Computed values

## Rb3Ag2PdBr9 (P-3m1)
r2SCAN+rVV10 results
CIE L*: 58
colour parameter a*: 8
CIELAB yellow-blue coordinate b*: 37
chroma (C*$_{ab}$): 38

## AgZnAl2 (C2/m)
r²SCAN results
CIE L*: 90
colour parameter a*: 2
CIELAB yellow-blue coordinate b*: 0.00
chroma (C*$_{ab}$): 3

## NbV6Sn6 (P6/mmm)
r²SCAN results
CIE L*: 76
colour parameter a*: -1
CIELAB yellow-blue coordinate b*: 4
chroma (C*$_{ab}$): 4

## Pt3Ag7 (Amm2)
r²SCAN results
CIE L*: 82
colour parameter a*: 0.00
CIELAB yellow-blue coordinate b*: 4
chroma (C*$_{ab}$): 4